{"compound": "monoclinic Li2CrP2O7", "space_group": "P2_1", "method": "r2SCAN+U", "energy above hull (E_hull) [meV/atom]": 45, "mass per unit volume [g/cm3]": 2.70}
{"compound": "monoclinic C14H10Br2HgN4S2", "space_group": "C2/c", "method": "r2SCAN+rVV10", "energy above hull (E_hull) [meV/atom]": 319, "cohesive energy E_c [eV per atom]": 4.81, "mass per unit volume [g/cm3]": 2.53, "formation energy with SOC [eV per atom]": 0.050}